Computed values

Calculations on LaZn3As3 (space group Pnma) with DFT-r2SCAN yield a La phonon band center of 92 cm^-1, a Zn phonon band center of 133 cm^-1 and an As phonon band center of 156 cm^-1.
Calculations on Pnma SrIn2O4(100) on P63/mmc BN(0001) with r²SCAN+rVV10 with HSE06 band edges yield a valence band offset E_v(film) − E_v(substrate) of 0.415 eV and a conduction band offset E_c(film) − E_c(substrate) of -1.61 eV.
Calculations on ScAlN2 (space group I41/amd) (-0.75% biaxial strain in the (001) plane) with DFT-PBEsol yield a strain energy of 1.548 meV per atom and a ⟨σ_∥⟩ (tension positive) of -3.189 GPa.
Calculations on ZnNi2Ga (space group P4/mmm) with DFT-PBEsol (remark: without LO-TO splitting) yield an ω_max(Γ) of 265 cm^-1.